Q: What does PBE+D3(BJ) give for TiHfS4 (P-3m1)?
A: The unit-cell volume is 119.1 Å³, the number of atoms in the cell is 6 and the volume per atom is 19.85 Å³.

Q: What does GFN1-xTB (tight binding) give for Al6As5Sb (P3m1, trigonal)?
A: The unit-cell volume (12 atoms) is 267.1 Å³ and the volume per atom is 22.26 Å³.

Task: estimate the DFT (LDA) result for RbTaOI2Br2 (C2).
Answer: unit-cell volume (14 atoms) 399.3 Å³ and volume per atom 28.52 Å³

Task: estimate the DFT-PBEsol result for Ga2LaPd2Sc (P-3m1, trigonal).
Answer: unit-cell volume (6 atoms) 116.3 Å³ and volume per atom 19.39 Å³

Task: estimate the vdW-DF3-opt2 result for As2ClGa3S (R3m, rhombohedral).
Answer: unit-cell volume (hexagonal axes, Z = 3) 494.8 Å³

Task: estimate the DFT-r2SCAN result for Ge10Y11 (I4/mmm, tetragonal).
Answer: unit-cell volume (84 atoms) 1966 Å³ and volume per atom 23.41 Å³

Q: What does DFT-r2SCAN give for B2NdOsRe (Fdd2, orthorhombic)?
A: The unit-cell volume (40 atoms) is 610.4 Å³.

Q: What does PET-MAD-S 1.6 (machine-learned potential) give for CuLa2PdSb4 (P-4m2, tetragonal)?
A: The unit-cell volume is 202.3 Å³ and the number of formula units Z is 1.